## gallium phosphate (GaPO4) (I-4), window: 120 400
DFT-PBEsol results
frequency of the most intense Raman mode in the 120–400 cm⁻¹ range: 386 1/cm
Raman scattering efficiency of the strongest peak in the 120–400 cm⁻¹ range: 131.8 10⁻⁹ per cm and steradian
total Raman scattering efficiency in the 120–400 cm⁻¹ range (excluding LO modes): 195.0 10⁻⁹ per cm and steradian
integrated intensity of the strongest Raman peak between 120 and 400 cm⁻¹ relative to the whole spectrum: 60 %
frequency of the highest optical mode at q = 0 neglecting LO–TO splitting: 1036 1/cm